compound; space group; functional; cell volume V (12 atoms) [Å³]
SiTe2; I-42d; DFT (r2SCAN); 415.0